{"formula": "monoclinic Cr4BaS7", "sg": "No. 14", "case": "at 300 K", "xc": "DFT (r2SCAN)", "50% quantile of the κ_L-weighted phonon frequency distribution for a 100 nm grain size [cm-1]": 84, "90% quantile of the κ_L-weighted phonon frequency distribution for a 100 nm grain size [cm-1]": 206}
{"formula": "monoclinic CrPSeS3", "sg": "No. 12", "case": "at 600 K", "xc": "r²SCAN+rVV10", "50% quantile of the κ_L-weighted phonon frequency distribution for a 100 nm grain size [cm-1]": 54, "90% quantile of the κ_L-weighted phonon frequency distribution for a 100 nm grain size [cm-1]": 143}
{"formula": "hexagonal AlCdLa3S7", "sg": "No. 173", "case": "at 300 K", "xc": "DFT (r2SCAN)", "50% quantile of the κ_L-weighted phonon frequency distribution for a 100 nm grain size [cm-1]": 37, "90% quantile of the κ_L-weighted phonon frequency distribution for a 100 nm grain size [cm-1]": 110}
{"formula": "BaTa2O6", "sg": "Pbam", "case": "at 300 K", "xc": "DFT (r2SCAN)", "50% quantile of the κ_L-weighted phonon frequency distribution for a 100 nm grain size [cm-1]": 108, "90% quantile of the κ_L-weighted phonon frequency distribution for a 100 nm grain size [cm-1]": 362}
{"formula": "tetragonal Mg2Ca2As2O", "sg": "No. 139", "case": "at 300 K", "xc": "DFT (r2SCAN)", "50% quantile of the κ_L-weighted phonon frequency distribution for a 100 nm grain size [cm-1]": 106, "90% quantile of the κ_L-weighted phonon frequency distribution for a 100 nm grain size [cm-1]": 202}
{"formula": "Sr3Al3N5", "sg": "P-1", "case": "at 600 K", "xc": "DFT (r2SCAN)", "50% quantile of the κ_L-weighted phonon frequency distribution for a 100 nm grain size [cm-1]": 65, "90% quantile of the κ_L-weighted phonon frequency distribution for a 100 nm grain size [cm-1]": 395}
{"formula": "ZnAlON", "sg": "Pca21", "case": "at 600 K", "xc": "DFT (r2SCAN)", "50% quantile of the κ_L-weighted phonon frequency distribution for a 100 nm grain size [cm-1]": 94, "90% quantile of the κ_L-weighted phonon frequency distribution for a 100 nm grain size [cm-1]": 325}
{"formula": "rhombohedral nickel(III) fluoride", "sg": "No. 148", "case": "at 300 K", "xc": "r²SCAN+U", "50% quantile of the κ_L-weighted phonon frequency distribution for a 100 nm grain size [cm-1]": 87, "90% quantile of the κ_L-weighted phonon frequency distribution for a 100 nm grain size [cm-1]": 163}
{"formula": "monoclinic Ga4MgO7", "sg": "No. 15", "case": "at 300 K", "xc": "DFT (r2SCAN)", "50% quantile of the κ_L-weighted phonon frequency distribution for a 100 nm grain size [cm-1]": 94, "90% quantile of the κ_L-weighted phonon frequency distribution for a 100 nm grain size [cm-1]": 253}
{"formula": "tetragonal gallium(III) arsenate", "sg": "No. 109", "case": "at 300 K", "xc": "DFT (r2SCAN)", "50% quantile of the κ_L-weighted phonon frequency distribution for a 100 nm grain size [cm-1]": 136, "90% quantile of the κ_L-weighted phonon frequency distribution for a 100 nm grain size [cm-1]": 312}
{"formula": "tetragonal VFeSe2", "sg": "No. 115", "case": "at 600 K", "xc": "r²SCAN+rVV10", "50% quantile of the κ_L-weighted phonon frequency distribution for a 100 nm grain size [cm-1]": 59, "90% quantile of the κ_L-weighted phonon frequency distribution for a 100 nm grain size [cm-1]": 140}
{"formula": "orthorhombic CuRbO2", "sg": "No. 63", "case": "at 600 K", "xc": "DFT (r2SCAN)", "50% quantile of the κ_L-weighted phonon frequency distribution for a 100 nm grain size [cm-1]": 187, "90% quantile of the κ_L-weighted phonon frequency distribution for a 100 nm grain size [cm-1]": 356}
{"formula": "monoclinic VTiMnSe4", "sg": "No. 8", "case": "at 300 K", "xc": "DFT (r2SCAN)", "50% quantile of the κ_L-weighted phonon frequency distribution for a 100 nm grain size [cm-1]": 63, "90% quantile of the κ_L-weighted phonon frequency distribution for a 100 nm grain size [cm-1]": 140}
{"formula": "cubic calcium nitride fluoride", "sg": "No. 227", "case": "at 300 K", "xc": "DFT (r2SCAN)", "50% quantile of the κ_L-weighted phonon frequency distribution for a 100 nm grain size [cm-1]": 90, "90% quantile of the κ_L-weighted phonon frequency distribution for a 100 nm grain size [cm-1]": 318}
{"formula": "monoclinic Sr5BaTe6", "sg": "No. 12", "case": "at 600 K", "xc": "r²SCAN+rVV10", "50% quantile of the κ_L-weighted phonon frequency distribution for a 100 nm grain size [cm-1]": 55, "90% quantile of the κ_L-weighted phonon frequency distribution for a 100 nm grain size [cm-1]": 88}
{"formula": "tetragonal Zr2Ba3O7", "sg": "No. 139", "case": "at 300 K", "xc": "DFT (r2SCAN)", "50% quantile of the κ_L-weighted phonon frequency distribution for a 100 nm grain size [cm-1]": 134, "90% quantile of the κ_L-weighted phonon frequency distribution for a 100 nm grain size [cm-1]": 307}
{"formula": "hexagonal Y2TlCsS4", "sg": "No. 187", "case": "at 600 K", "xc": "r²SCAN+rVV10", "50% quantile of the κ_L-weighted phonon frequency distribution for a 100 nm grain size [cm-1]": 96, "90% quantile of the κ_L-weighted phonon frequency distribution for a 100 nm grain size [cm-1]": 157}
{"formula": "tetragonal WMnZnO6", "sg": "No. 102", "case": "at 300 K", "xc": "r²SCAN+U", "50% quantile of the κ_L-weighted phonon frequency distribution for a 100 nm grain size [cm-1]": 85, "90% quantile of the κ_L-weighted phonon frequency distribution for a 100 nm grain size [cm-1]": 238}
{"formula": "YTiSbO6", "sg": "P312", "case": "at 600 K", "xc": "DFT (r2SCAN)", "50% quantile of the κ_L-weighted phonon frequency distribution for a 100 nm grain size [cm-1]": 87, "90% quantile of the κ_L-weighted phonon frequency distribution for a 100 nm grain size [cm-1]": 236}
{"formula": "monoclinic rubidium lanthanum tungstate", "sg": "No. 12", "case": "at 600 K", "xc": "DFT (r2SCAN)", "50% quantile of the κ_L-weighted phonon frequency distribution for a 100 nm grain size [cm-1]": 49, "90% quantile of the κ_L-weighted phonon frequency distribution for a 100 nm grain size [cm-1]": 437}
{"formula": "orthorhombic manganese(II) selenate", "sg": "No. 63", "case": "at 300 K", "xc": "r²SCAN+U", "50% quantile of the κ_L-weighted phonon frequency distribution for a 100 nm grain size [cm-1]": 77, "90% quantile of the κ_L-weighted phonon frequency distribution for a 100 nm grain size [cm-1]": 196}
{"formula": "trigonal Ga2Mg2Se5", "sg": "No. 164", "case": "at 600 K", "xc": "r²SCAN+rVV10", "50% quantile of the κ_L-weighted phonon frequency distribution for a 100 nm grain size [cm-1]": 62, "90% quantile of the κ_L-weighted phonon frequency distribution for a 100 nm grain size [cm-1]": 108}
{"formula": "orthorhombic vanadium(II) oxide", "sg": "No. 59", "case": "at 600 K", "xc": "r²SCAN+U", "50% quantile of the κ_L-weighted phonon frequency distribution for a 100 nm grain size [cm-1]": 164, "90% quantile of the κ_L-weighted phonon frequency distribution for a 100 nm grain size [cm-1]": 275}
{"formula": "monoclinic Mn2BaO4", "sg": "No. 11", "case": "at 300 K", "xc": "r²SCAN+U", "50% quantile of the κ_L-weighted phonon frequency distribution for a 100 nm grain size [cm-1]": 160, "90% quantile of the κ_L-weighted phonon frequency distribution for a 100 nm grain size [cm-1]": 398}